DFT results

Li2RuZnC6N6 in Fm-3m; MACE-MPA-0 (machine-learned potential); unit-cell volume 1184 Å³; number of formula units Z 4; volume per atom 18.49 Å³
BaCu3Ni4P8O28 in P2; r2SCAN+U; unit-cell volume (Z = 1) 491.0 Å³; volume per atom 11.16 Å³
L10 ZnPt; GGA-PBE; unit-cell volume 29.11 Å³; number of atoms in the cell 2
SnS2 in Fd-3m; MACE-MPA-0 (machine-learned potential); unit-cell volume (48 atoms) 1144 Å³; volume per atom 23.84 Å³
Al24RuB7N32 in P1; r2SCAN meta-GGA; unit-cell volume 620.2 Å³; number of atoms in the cell 64
InNaFr2Sb2 in Ibam; r2SCAN+rVV10; unit-cell volume 950.2 Å³; number of formula units Z 4
CuZrMg2 in I4/mmm; r2SCAN meta-GGA; unit-cell volume 305.4 Å³; number of atoms in the cell 16
TiTaW6 in Amm2; HSE06 hybrid DFT; unit-cell volume 255.5 Å³; number of atoms in the cell 16
rock-salt SrS in Fm-3m; PET-OMAD-S+D3(BJ) (machine-learned potential); unit-cell volume (8 atoms) 204.9 Å³; volume per atom 25.61 Å³
MgCrMn2B4 in Pmmm; rev-vdW-DF2; unit-cell volume 72.09 Å³; number of formula units Z 1
MnCoPd3Pt3 in Pmm2; MACE-MPA-0 (machine-learned potential); unit-cell volume (8 atoms) 119.8 Å³
Zr2SrPbO6 in Fm-3m; GGA-PBEsol; unit-cell volume (Z = 4) 567.6 Å³; volume per atom 14.19 Å³
AlB2As3 in Amm2; PBE+D3(BJ); unit-cell volume (Z = 4) 476.0 Å³; volume per atom 19.83 Å³
Pt3Pb2TeS in R3m; GGA-PBEsol; unit-cell volume (hexagonal axes) 459.4 Å³; number of atoms in the cell 21
HfAuGeSi in P4/nmm; GGA-PBEsol; unit-cell volume 135.5 Å³; number of atoms in the cell 8
NaGaTe2 in I-42d; r2SCAN meta-GGA; unit-cell volume 543.5 Å³; number of formula units Z 4